ZnGaInO$_{4}$ (P2/m, no. 10), N–Ga defect pair (N$_{O}$–Ga$_{Zn}$), an ordered alloy | r2SCAN | binding energy E$_{b}$ (energy cost of separating the pair) for Ga$_{Zn}^{+}$ + N$_{O}^{0}$ → (Ga$_{Zn}$-N$_{O}$)$^{+}$: 0.11 eV | binding energy E$_{b}$ (energy cost of separating the pair) for Ga$_{Zn}^{+}$ + N$_{O}^{-}$ → (Ga$_{Zn}$-N$_{O}$)$^{0}$: 0.85 eV
AlAu$_{3}$Mn (P2$_{1}$/m, no. 11) | SevenNet-0 (machine-learned potential) | cell volume per atom: 16.7 Å^3/atom
FeYbRbSe$_{3}$ (Cmcm, no. 63) | r2SCAN+rVV10 | distance to the convex hull: 27 meV/atom | cohesive energy per atom: 4.07 eV/atom | calculated density: 5.50 g cm⁻³ | energy of formation including the spin-orbit interaction: -1.397 eV/atom
LaCu2Sn2 (P4/nmm), (100) surface | r2SCAN | E$_{surf}$: 1.00 J m-2
YLaPTe (R3m, no. 160) | r2SCAN+rVV10 | Drude plasma energy ħΩ_p: 2.85 eV | v$_{F}$,rms: 3.91 ×10⁵ m/s | ρ$_{0λ}$ product: 25.2 ×10⁻¹⁶ Ω m² | ħω_p,min: 0.99 eV | largest intraband plasma frequency: 3.42 eV | resistivity–mean free path product along the best axis: 17.9 ×10⁻¹⁶ Ω m²
high-temperature YB$_{3}$H$_{12}$, Hf substitutional on Y (Hf$_{Y}$) | r2SCAN with HSE06 band edges | (+/0) CTL above the VBM: 4.69 eV | (+/0) CTL below the CBM: 1.20 eV
Ag$_{2}$GeS$_{3}$ (Cmc2$_{1}$, no. 36), Sb substitutional on Ge (Sb$_{Ge}$) | HSE06 | (+/0) CTL above the VBM: 0.69 eV | (+/0) CTL below the CBM: 0.95 eV | (0/-) CTL above the VBM: 0.97 eV | (0/-) CTL below the CBM: 0.66 eV
CrB-type VB (Cmcm), (010) surface | r2SCAN | work function φ: 3.81 eV